First-principles data

TlTiVO6 (space group P42nm)
functional: DFT-HSE06
calculated electronic band gap: 1.92 eV

trigonal Al₃NP₂ (space group P3m1), on the lattice of Ga3NP2
functional: DFT-PBEsol
remark: doubtful: the gap is so narrow that the bands may be crossed or inverted
calculated electronic band gap: 0.09 eV

hexagonal MnCo₆As₄ (space group P6̄m2)
functional: DFT-r2SCAN
calculated electronic band gap: 0.00 eV

fcc Ar, at 2 GPa
functional: DFT (LDA)
calculated electronic band gap: 8.71 eV
experimental value: Ar (solid, Fm-3m) at ambient pressure: band gap 14.16 eV (4.2 K, exciton absorption series limit)